First-principles data

| compound | space group | case | theory | remark | result |
|---|---|---|---|---|---|
| Hf₂InN (hafnium indium nitride) | R-3m, rhombohedral | uniaxial [11-20] strain of +1% | r2SCAN | - | unit-cell edge length c 22.21 Å; mass per unit volume 12.04 g/cm3; mean nearest-neighbor separation 2.447 Å; shortest bond length from N to its first coordination sphere 2.234 Å; maximum distance from N to its first-shell neighbors 2.246 Å; mean transverse normal strain -0.249 % |
| PdHgS₂ (palladium mercury sulfide) | P3m1, trigonal | - | PBEsol | doubtful | unit-cell edge length c 7.187 Å |